First-principles data

crystal  space group  case  theory  pair binding energy for EF at midgap (positive if bound) [eV]  pair binding energy for EF at the CBM (positive if bound) [eV]
monoclinic HfO2  P21/c  S on O's site next to Sr on Hf's site  HSE06  0.51  0.39